WVYNaO6 (P2_1, no. 4) | r²SCANh | largest atomic magnetic moment: 2.01 μ_B | μ_0M_s: 0.00 T | energy of the lowest non-ferromagnetic order relative to the ferromagnetic state: -38 meV per magnetic atom
ordered Rb1.5Na0.5Te (Ibam, no. 72) | r²SCAN + SOC | valence-band spin splitting Δ_v: 0.00 meV | coefficient α of the SOC-induced valence-band spin splitting: 0.00 eV Å | spin splitting of the conduction band: 0.00 meV | conduction-band spin-splitting coefficient α: 0.00 eV Å
MgMn5FeO12 (P1) | r²SCAN+U+rVV10 | Curie-Weiss temperature θ_CW: -55 K
antiferrodistortive TiSrO3, Nb dopant on a Ti site (Nb(Ti)) | r²SCAN with HSE06 band edges (remark: further charges may be stable; By its imaginary polar vibration the perfect crystal would distort at 0 K, and these numbers are for the undistorted form) | (+/0) donor level above the valence band: 3.38 eV | (+/0) donor level below the conduction band: 0.00 eV
luzonite-type In0.75Ga0.25As (P-43m, no. 215) | r²SCAN+rVV10 | distance to the convex hull: 15 meV atom⁻¹ | cohesive energy of the solid: 3.27 eV atom⁻¹ | density: 5.56 g/cm³
FeLiNaCl4 (Imma, no. 74) | r²SCAN+U | distance to the convex hull: 44 meV atom⁻¹ | density: 2.44 g/cm³
NiSrO3 (P6_3mc, no. 186) | PET-OMAD-S+D3(BJ) (machine-learned potential) | second-order elastic constant C11: 182.9 GPa | second-order elastic constant C12: 59.40 GPa | second-order elastic constant C13: 24.33 GPa | second-order elastic constant C33: 207.3 GPa | second-order elastic constant C44: -4.18 GPa
BPSe4 (I-4, no. 82) | r2SCAN | bulk modulus B: 32 GPa
MnCe8S17 (C2/m, no. 12) | r2SCAN | Bader partial charge averaged over Ce sites: 1.97 e | Bader partial charge averaged over Mn sites: 1.35 e | Bader partial charge averaged over S sites: -1.01 e
SnAlLa2 (P2_1/m, no. 11), 119Sn Mössbauer spectrum | r2SCAN | isomer shift at Sn nuclei (CaSnO3 or SnO2 standard): 1.83 mm/s | quadrupole splitting ΔE_Q of Sn: 0.60 mm/s | tin electric field gradient (V_zz): -6.38 ×10²¹ V/m² | (V_xx − V_yy)/V_zz at the Sn site: 0.96
IrRb5O6 (C2/m, no. 12) | r2SCAN | nearest-neighbour Ir–O distance: 1.92 Å | nearest-neighbour Rb–O distance: 2.71 Å
wurtzite AlSb (P6_3mc, no. 186), calculated at 300 K | r²SCAN+rVV10 | median free path ℓ of the phonons that carry heat: 270 nm | median v_g (heat carriers): 2.4 km s⁻¹ | median phonon lifetime (heat-carrying modes): 90 ps